Computed values

Calculations on Ni3CuO6 (Cmmm, No. 65) with r2SCAN+U yield a cell volume V of 189.4 Å³ and a number of formula units Z of 2.

Calculations on ZnSiN2 (R3m, No. 160) with LDA yield a volume of the unit cell (hexagonal axes) of 122.7 Å³ and a number of atoms in the cell of 12.

With WC, we obtain for YB6 (Pm-3m) a unit cell volume of 68.00 Å³ and a number of atoms in the cell of 7.

With r2SCAN+U, we obtain for FeScRu2O8 (P2/c) a conventional cell volume (Z = 2) of 257.8 Å³.

Calculations on Ru6Nb2B (Fm-3m, No. 225) with r2SCAN yield a unit cell volume of 493.4 Å³ and a number of atoms in the cell of 36.

Calculations on CrN (I4/mmm, No. 139) with r2SCAN yield a unit cell volume (36 atoms) of 467.3 Å³ and a volume per atom of 12.98 Å³.

Calculations on CoPrB (P4/nmm, No. 129) with r2SCAN+rVV10 yield a conventional cell volume (6 atoms) of 103.3 Å³.

With EAM (force field), we obtain for AuPdPt4 (P2/m, No. 10) a unit cell volume (6 atoms) of 91.75 Å³.